Computed values

rhombohedral Ba3Mn2PtO9 (space group R-3m, #166) was studied in r2SCAN with spin–orbit coupling, where its local orbital moment on Mn for spin quantisation along the c axis equals -0.003 μ_B.
Within r2SCAN meta-GGA, amorphous Co70Hf16B14 (remark: a learned potential made the glass) is found to have a ρ of 10.182 g/cc and a per-atom formation energy of -0.080 eV per atom.